First-principles data

Li6UO6 (hexalithium uranate) (R-3m, No. 166), uniaxial [1-100] strain of +3%, laterally clamped by DFT (PBEsol) => strain energy 4.483 meV/atom, applied uniaxial stress (σ > 0 for tension) 4.153 GPa
CrCu2Se4 (I-42m, No. 121) by r2SCAN+rVV10 and r2SCAN => max. longitudinal piezo coefficient e 0.05 C/m2, longitudinal piezoelectric d constant maximised over direction 2.5 pC/N, largest piezoelectric shear constant d 8.0 pC/N, abs(dh) 0.0 pC/N, maximum longitudinal piezoelectric voltage coefficient g33* 24.0 mV m/N, max. coupling kt² 0.0 %